Simulation summary

CaAlGeH (P3m1) (gap: HSE06, wavelength: 589, thickness: 500) was studied in an independent-particle absorption spectrum (r²SCAN+rVV10, shifted to HSE06's gap), where its calculated blueshift of the optical absorption onset from the electronic band gap equals 0.78 eV, its spread of the absorption onset energy E_onset between polarisations equals 0.01 eV, its α at λ = 589 nm equals 7.17 per μm, its maximum theoretical power conversion efficiency (PCE) of a solar absorber layer 500 nm thick equals 12.7 %, its refractive index at a wavelength of 589 nm equals 4.32 and its birefringence at 589 nm equals 0.388.